crystal & symmetry & functional & V/N [Å3/atom] \\
\hline
Ta2Ga & I4/mmm & WC & 16.8 \\